Calculated properties

compound, space group, functional, result
sodium thallium silver telluride (NaTlAg2Te2), P-3m1, PET-OMAD-S (machine-learned potential), cell volume V (Z = 1) 161.2 Å³; volume per atom 26.87 Å³
L12 Pt3Ag, Pm-3m, PBEsol, cell volume (4 atoms) 61.17 Å³; volume per atom 15.29 Å³